Computed values

Compound, Space group, Case, Functional, Theoretical band gap [eV]
HfZrTi2N4, Pmm2, -, PBEsol+DMFT, 0.00
trigonal RhBaTeO6, P312, -, optPBE-vdW, 0.00
monoclinic HfNa2Se3, C2/m, -, HSE06, 2.42
monoclinic In2Te2Se, Cc, -, HSE06, 1.69
HfNi3Ge2, P63/mmc, "(10-10) surface, 10.5 Å film", HSE06, 0.00
trigonal PtPdMnO6, P312, -, r²SCAN, 1.17
orthorhombic ordered Hf0.25Ti0.75O2, Immm, uniaxial strain ε = +0.8% along [100], HSE06, 3.55
tetragonal Au3HgY2Mg2, I4mm, -, HSE06, 0.00
monoclinic HfPoSe4, P2/m, -, HSE06, 1.70
rhombohedral HfScYMgO6, R3, -, DD-r2SCANH, 7.45
Mg3WN4, I-42m, -, HSE06, 4.15
orthorhombic TcTi11Pb12O35F, Fmm2, -, HSE06, 2.73
Cu3OsCl8, C222, -, HSE06, 0.22
tetragonal ordered Cs2SbI0.5BrCl4.5, P4/mmm, -, HSEsol, 0.21
tetragonal InTi3, I4/mmm, "[001] axis strained by +2%, remaining dimensions unchanged", v2-sregTM, 0.00
trigonal LaBaNaBr6, P3, ε_biax = -1% in the (0001) plane, HSE06, 5.23